* α-WC: PBEsol unit cell volume 20.64 Å³, number of atoms in the cell 2
* GaSb6P2As5 (R3m): r2SCAN unit cell volume (hexagonal axes) 1184 Å³, number of atoms in the cell 42
* Sc3Ga5O12 (P2_1, monoclinic): r2SCAN unit cell volume (Z = 2) 447.2 Å³, volume per atom 11.18 Å³
* CuInTeS (I2_12_12_1, orthorhombic): r2SCAN unit cell volume 408.3 Å³, number of atoms in the cell 16, volume per atom 25.52 Å³
* Mn3Co4 (R-3m, rhombohedral): PET-OMat-S (machine-learned potential) unit cell volume (hexagonal axes, 21 atoms) 216.3 Å³, volume per atom 10.30 Å³
* perovskite HoCrO3: r²SCAN+U unit cell volume 216.4 Å³, number of formula units Z 4
* Ba3YN3 (C2/m): r2SCAN unit cell volume 3864 Å³, number of formula units Z 20, volume per atom 27.60 Å³
* RbNa7Co2O6 (C2/m): PBE unit cell volume 516.2 Å³, number of formula units Z 2
* AcTh2N3 (Immm, orthorhombic): PBEsol unit cell volume (12 atoms) 214.4 Å³
* RbCsZn2P2 (P-3m1, trigonal): r2SCAN unit cell volume 163.3 Å³, number of formula units Z 1
* Ag4TeSe2S3 (C2/m, monoclinic): PBEsol unit cell volume 388.3 Å³, number of formula units Z 2
* Zr3Ni2AuZn3 (P-62m, hexagonal): r2SCAN unit cell volume 147.2 Å³, number of formula units Z 1, volume per atom 16.35 Å³
* Mg2CuAuAs2 (Pm): r2SCAN unit cell volume (24 atoms) 444.5 Å³
* NaLiBaSnO4 (I-4, tetragonal): PBEsol unit cell volume (16 atoms) 234.9 Å³
* anatase TiO2 (I41/amd): Buckingham (force field) unit cell volume 136.0 Å³, number of atoms in the cell 12
* KCu2HfBr8 (P-1, triclinic): r²SCAN+U+rVV10 unit cell volume 358.2 Å³, number of formula units Z 1, volume per atom 29.85 Å³
* MgAl2SnO6 (P-3m1): rVV10 unit cell volume 115.0 Å³, number of atoms in the cell 10
* Be2Fe(PO4)2 (P-4, tetragonal): r²SCAN+U unit cell volume (13 atoms) 144.3 Å³
* K2Na3Ag3Se4 (Cm, monoclinic): MACE-MPA-0 (machine-learned potential) unit cell volume (24 atoms) 699.4 Å³
* CaMgAuAl (C2/m, monoclinic): PET-MAD-S 1.6 (machine-learned potential) unit cell volume (Z = 4) 353.6 Å³
* EuBiW2O9 (Pnma, orthorhombic): r2SCAN unit cell volume 733.2 Å³, number of formula units Z 4
* Hg3ZnTe4 (P-4m2, tetragonal): Stillinger-Weber (force field) unit cell volume 258.1 Å³, number of formula units Z 1
* Sn2GePb5 (P3m1, trigonal): PET-OMat-S (machine-learned potential) unit cell volume (16 atoms) 627.8 Å³, volume per atom 39.24 Å³
* Ca3Cd2Sb4 (C2/m): PET-OMat-S (machine-learned potential) unit cell volume 521.9 Å³, number of atoms in the cell 18